Computed values

formula & space group & functional & result \\
\hline
MgSnS2 & P4/mmm & revPBE+D3(BJ) & volume of the unit cell (4 atoms) 83.02 Å³ \\
sphalerite ZnTe & - & r2SCAN & unit cell volume (8 atoms) 229.6 Å³ \\
Sr2Ge4Sb3As & No. 8 & PET-OMAD-S (machine-learned potential) & cell volume 528.5 Å³; number of formula units Z 2 \\
Ba2TiSiO6 & No. 11 & r2SCAN+U & conventional cell volume 340.2 Å³; number of formula units Z 2; volume per atom 17.01 Å³ \\